Calculated properties

| formula | space group | method | remark | net magnetic moment [μB per formula unit] |
|---|---|---|---|---|
| MnAu2Ga | Fm-3m | hybrid DFT (HSE06) | another spin order may be lower | 4.52 |
| F8MoSn2Tl | P-1 | r2SCAN+U | - | 3.0 |
| Cr2S2Se | Immm | r2SCAN+rVV10 | - | 0.00 |
| Ta2Ir8Si | P4/mmm | DFT (r2SCAN) | - | 0.00 |
| AgCl6CsSi2 | Fm-3m | r2SCAN+rVV10 | - | 0.00 |
| NbRu2Fe | P4/mmm | mBEEF | other calculations of this phase find no net moment | 4.38 |
| FeO6OsSr2 | P4/mmm | DFT-PBEsol | other calculations of this phase find no net moment | 5.18 |
| BaBrNSr | R-3m | r2SCAN+rVV10 | - | 0.00 |
| CoNiO4 | R-3m | WC | another spin order may be lower | 0.96 |
| KRb2SSe3V | Pnma | r2SCAN+rVV10 | - | 0.00 |
| AcAlBa2O5 | I4/mcm | hybrid DFT (HSE06) | - | 0.00 |
| Co2HfZr | P4/mmm | DFT (r2SCAN) | - | 1.95 |
| Al3BN4 | Pc | DFT (r2SCAN) | - | 0.00 |
| Al2HfSe5 | Cmcm | r2SCAN+rVV10 | - | 0.00 |
| Cr2Mo3N4Nb2W | I4mm | DFT-PBEsol | another spin order may be lower | 3.29 |
| LiRuSnZn | F-43m | DFT (r2SCAN) | - | 0.00 |
| Cu2FeRh | I-4m2 | HSEsol | - | 4.2 |
| GePScZn | P4/nmm | DFT-PBEsol | - | 0.00 |
| O10Pb2S6 | P1 | DFT-PBE | - | 0.00 |
| B6Pr | Pm-3m | DFT (r2SCAN) | 4f moments left out | 0.00 |
| HfAl7 | P4/mmm | r2SCAN+rVV10 | - | 0.00 |
| TiBr2 | Fm-3m | DFT-PBE | another spin order may be lower | 2.00 |
| Au2HfAl | Fm-3m | DFT-PBEsol | - | 0.00 |
| PbSb2Zn2 | I4cm | DFT (r2SCAN) | - | 0.00 |